| compound | symmetry | system | theory | surface energy [J m⁻²] |
|---|---|---|---|---|
| ThOs2P2 | #62 | (102) surface plane | DFT (r2SCAN) | 1.8 |
| Na2ThF6 | #162 | (11-20) surface plane, 11.3 Å thick film | r²SCAN+D3(BJ)-ATM+SOC | 0.5 |
| CoGaGe | #11 | (001) surface plane, spin-restricted | DFT (r2SCAN) | 1.0 |
| wurtzite AlSb | - | (11-20) surface plane, AlSb-terminated, with AlSb beneath | r²SCAN+rVV10 | 0.7 |
| Pd2CuSn | #123 | (212) surface plane | DFT (r2SCAN) | 1.1 |
| TaNi4Be | #139 | (118) surface plane, spin-restricted | DFT (r2SCAN) | 2.6 |
| Cd4TeSe2S | #121 | (110) surface plane | r²SCAN+rVV10 | 0.5 |
| LaPdTl | #189 | (10-10) surface plane, terminated by a half layer of LaPdTl, with Tl beneath | DFT (r2SCAN) | 1.0 |
| MgSO4 | #88 | (110) surface plane | DFT (r2SCAN) | 0.1 |
| BaSrBiTaO6 | #7 | (100) surface plane | DFT (r2SCAN) | 0.8 |
| CaYZn4 | Immm | (010) surface | DFT (r2SCAN) | 1.0 |
| Pb4Zr3TiO12 | #8 | (010) surface plane, terminated by a half layer of Pb2Zr2O2, with O beneath | DFT (r2SCAN) | 1.1 |